Task: estimate the PET-OMAD-S (machine-learned potential) result for magnesium difluoride (MgF2) [Pa-3].
Answer: softest optical mode frequency at q = 0 (negative if unstable) 107.1 1/cm, average linear thermal expansion coefficient at room temperature 16.71 ppm/K, mean Gruneisen parameter ⟨γ⟩ (300 K) 1.593, constant-pressure heat capacity at room temperature 62.85 J/(mol K) and entropy at 298.15 K 57.66 J/(mol K)
In experiments on MgF2 (P42/mnm), the heat capacity is 61.6 J/(mol K) (298 K). In experiments on MgF2 (rutile, P42/mnm), the linear thermal expansion coefficient is 11 10⁻⁶/K, the Grüneisen parameter is 1.211 (293 K, using Hill average bulk modulus, pulse ultrasonic) and the standard entropy is 57.2 J/(mol K) (298 K).

Task: estimate the DFT-r2SCAN result for Zr3ScO [Pm-3m].
Answer: softest optical mode frequency at q = 0 (negative if unstable) 125.9 1/cm, average linear thermal expansion coefficient at room temperature 7.389 ppm/K, mean Gruneisen parameter ⟨γ⟩ (300 K) 1.301, constant-pressure heat capacity at room temperature 117.00 J/(mol K) and entropy at 298.15 K 153.45 J/(mol K)